Task: estimate the r2SCAN result for Sr$_{2}$MgCu$_{4}$Ga$_{3}$ (P$\bar{4}$m2, No. 115).
Answer: E_above_hull 78 meV per atom, cohesion energy 3.19 eV/atom, N(E$_{F}$) 0.53 per eV per atom, unenhanced Sommerfeld coefficient γ 12.4 mJ/(mol K²) and crystallographic density D$_{x}$ 5.66 g/cm3